Calculated properties

Ti₅Al₂C₃ MAX phase, +1% uniaxial strain along [11-20] by PBEsol -> density of states within about 0.2 eV of the Fermi energy 0.335 states/eV per atom, ΔE vs. the undeformed cell 1.256 meV atom⁻¹, uniaxial stress (tension positive) 3.122 GPa